Calculated properties

| formula | space group | system | functional | remark | highest zone-center phonon [cm⁻¹] |
|---|---|---|---|---|---|
| pyrochlore neodymium zirconium oxide | - | - | DFT-HSE06 | without LO-TO splitting | 762 |
| SrMgS2 | P4/mmm | - | DFT-PBEsol | without LO-TO splitting | 306 |
| Al5GaInN7 | R3m, rhombohedral | - | DFT-PBEsol | without LO-TO splitting | 846 |
| Ga2In5Sb3As4 | R3m, rhombohedral | -1.2% uniaxial strain along [0001] | DFT-r2SCAN | without LO-TO splitting | 250 |